DFT results

Q: What does DSH give for Sr₂OBr₂ in Ibam, orthorhombic?
A: The theoretical widest band gap in the vicinity of the Fermi level is 6.461 eV and the theoretical energy gap between occupied and unoccupied states is 6.461 eV.

Task: estimate the HSE result for Ag substituting for Zn in zinc-blende ZnSe in F-43m (1 in 16).
Answer: theoretical widest band gap in the vicinity of the Fermi level 2.099 eV and theoretical energy gap between occupied and unoccupied states 0.000 eV
As measured, undoped ZnSe (F-43m) has a band gap of 2.6 eV (300 K).

Q: What does HSE give for neutral antisite antimony on the phosphorus sublattice (Sb_P) (site 1 of 3) in ordered InP₀.₇₅Sb₀.₂₅ in P1, triclinic (32-atom cell)?
A: The theoretical widest band gap in the vicinity of the Fermi level is 0.628 eV and the theoretical energy gap between occupied and unoccupied states is 0.628 eV.

Q: What does GGA-PBEsol give for an antimony-for-phosphorus substitution (Sb_P) in Zn₄P₆N₁₂O in I4̄3m, cubic (1 in 12)?
A: The theoretical widest band gap in the vicinity of the Fermi level is 2.759 eV and the theoretical energy gap between occupied and unoccupied states is 2.759 eV.